Within optB88-vdW, TiMoN (I41md) is found to have a volume of 12.1 Å³/atom.